Calculated properties

Compound & Space group & Method & Result \\
\hline
Mg₄SSe₂Te & Pmm2, No. 25 & WC & unit-cell volume (8 atoms) 219.4 Å³; volume per atom 27.43 Å³ \\
VCoP & Pnma, No. 62 & DFT (PBEsol) & cell volume V 132.7 Å³; number of formula units Z 4 \\